* ordered AgIn0.5Al0.5Te2 (I-4), temperature: 600, bands: hse06, carriers: holes, doping: 19: phonons at Γ and the response to a field (r2SCAN) static permittivity, as AMSET was given it 10.8, polar phonon's effective energy 21 meV